DFT results

BaLi₂SiSe₄ (I-42m) was studied in HSEsol, where its magnetic moment per formula unit equals 0.00 μB.
Within DFT-r2SCAN, GaCo₄Ge₃ (R3) is found to have a magnetic moment per formula unit of 3.00 μB.
TaNaB₄ (P6/mmm) was studied in DFT-r2SCAN, where its magnetic moment equals 0.00 μB/formula unit.
Within r2SCANh, In₃₁SbN₃₂ (Pm-3m) is found to have a M_tot per f.u. of 0.00 μ_B.